DFT results

Cs2CaV2O7 (I4/mmm) was studied in PBE+U, where its formation energy per atom equals -2.42 eV/atom.

Within PBE, SmPd2Al3 (P6/mmm) is found to have a formation energy per atom of -0.85 eV/atom.

Ni2GaAlS5 (R3m) was studied in r²SCAN+rVV10, where its formation energy per atom equals -0.75 eV/atom.

Within LAK, Pb2FeTaO6 (lead iron tantalate) (Pmm2) (remark: not the ground state; doubtful: it includes the strain energy of another functional's geometry) is found to have a formation energy per atom of -2.21 eV/atom.

MgZr3 (Pmm2) was studied in PBEsol, where its formation energy per atom equals 0.07 eV/atom.

Within r2SCAN, Fe4Pd7Pt (P-1) is found to have a formation energy per atom of -0.13 eV/atom.

Within r2SCAN, CuSbSe (Pmn21) is found to have a formation energy per atom of -0.10 eV/atom.

Ti3AuC (P21/m) was studied in r2SCAN, where its formation energy per atom equals -0.65 eV/atom.

Experiment gives Fe2O3 (R-3c) a formation enthalpy of -196.5 kcal/mol (hematite, 298 K). hematite (ferric oxide) was studied in r²SCAN0, where its formation energy per atom equals -2.06 eV/atom.

Within r2SCAN, A15 Nb3In is found to have a formation energy per atom of -0.05 eV/atom.

Within optPBE-vdW, ordered Cs0.25Rb0.75Au (R-3m) (remark: doubtful: it includes the strain energy of another functional's geometry) is found to have a formation energy per atom of -0.45 eV/atom.

BaNiCuSi (P-6m2) was studied in PBEsol, where its formation energy per atom equals -0.37 eV/atom.

Within r2SCAN, Co3Ni2Si10 (I4/mmm) is found to have a formation energy per atom of -0.43 eV/atom.

Within LDA, ordered In0.75Ga0.25P0.25As0.75 (Amm2) is found to have a formation energy per atom of -0.21 eV/atom.

LaTcO4Br (C2/m) was studied in r2SCAN, where its formation energy per atom equals -2.25 eV/atom.

Within optB88-vdW, SrPt3Si2 (P6/mmm) is found to have a formation energy per atom of -0.80 eV/atom.

Ni3CoFeRuO8 (R3m) was studied in r²SCAN+U, where its formation energy per atom equals -1.33 eV/atom.

Pd2Ni2GeTa (P4mm) was studied in HSE06 (remark: doubtful: it includes the strain energy of another functional's geometry), where its formation energy per atom equals -0.27 eV/atom.

Pd5Pt2Au (C2/m) was studied in r2SCAN, where its formation energy per atom equals 0.03 eV/atom.

Within PBEsol, Co2Rh5Pt (I4/mmm) is found to have a formation energy per atom of 0.03 eV/atom.

Within r2SCAN, Li2PHSe4 (Pmn21) is found to have a formation energy per atom of -0.58 eV/atom.

Experiment gives CrN (Fm-3m) a formation enthalpy of -29.8 kcal/mol (298 K). rock-salt chromium nitride (Fm-3m) was studied in r²SCANh, where its formation energy per atom equals -0.93 eV/atom.

Within r2SCAN, Ca2AgFeO3Se (P4/nmm) is found to have a formation energy per atom of -2.05 eV/atom.

La3Ag2Zn2Si4 (Immm) was studied in r2SCAN, where its formation energy per atom equals -0.61 eV/atom.